DFT results

Calculations on Ac2CuAlO6 (space group P4/mmm, no. 123) with r2SCAN yield a cell volume of 117.8 Å³ and a number of formula units Z of 1.
Calculations on NiAs-type BaO (space group P63/mmc, no. 194) with rigid-ion Morse (force field) yield a conventional cell volume (Z = 2) of 83.57 Å³.
With PET-OMat-S (machine-learned potential), we obtain for CoAl (space group P-6m2, no. 187) a unit cell volume of 24.58 Å³ and a number of formula units Z of 1.
With PET-OMat-S (machine-learned potential), we obtain for SiGeC2 (space group Cm, no. 8) a cell volume of 542.8 Å³ and a number of formula units Z of 12.
Calculations on Hf6NiAl2 (space group P-62m, no. 189) with HSE06 yield a unit-cell volume of 176.9 Å³ and a number of atoms in the cell of 9.
Calculations on Ge8SSe3Te4 (space group R-3m, no. 166) with rev-vdW-DF2 yield a volume of the unit cell (hexagonal axes) of 1208 Å³ and a number of formula units Z of 3.
Calculations on CaMgZnWO6 (space group R3, no. 146) with r2SCAN yield a volume of the conventional unit cell (hexagonal axes) of 345.5 Å³ and a number of atoms in the cell of 30.
Calculations on CsCu3S2 (space group C2/m, no. 12) with r²SCAN0 yield a unit cell volume of 478.0 Å³ and a number of atoms in the cell of 24.